First-principles data

Crystal, Space group, Case, Functional, Remark, Result
WRh6Sn, P4/mmm, -, DFT (r2SCAN), -, principal EFG component V_zz at the W site 1.11 ×10²¹ V/m²; asymmetry parameter of the electric field gradient at W 0.00; principal EFG component V_zz at the Sn site 3.99 ×10²¹ V/m²; asymmetry parameter of the electric field gradient at Sn 0.00
Sr2Pt3AuGa4, P-4m2, -, DFT (r2SCAN), -, L* value 85; CIE a* -2; b* 5; C*_ab 5
Ta3VNi2, Fmm2, -, DFT (LDA), doubtful: it includes the strain energy of another functional's geometry, formation energy from the elements -0.16 eV per atom
ZrW2N3, R32, -, DFT-PBEsol, -, bulk elastic modulus 353 GPa
Cd4BeSe5, I-4, -, hybrid DFT (HSE06), -, optical permittivity ε_opt 6.07; index of refraction 2.46; n_max − n_min 0.007; reflectance in the transparent region below the gap 0.179; electronic contribution to the polarizability 38.4 Å³ per formula unit
Pt5Ga3/AlP(110) stack, -, -, r²SCAN with HSE06 band edges, this method failed its lab check, φ_Bn 0.92 eV; φ_Bp 1.34 eV
Ti2Rh3, I4/mmm, "(001) facet, 14.9 Å thick", rMS-RPBEl, -, electronic density of states near the Fermi level (within about 0.2 eV) 0.656 states/eV per atom
MgPdGa, P-62m, -, PET-OMAD-S (machine-learned potential), -, V/N 16.0 Å³/atom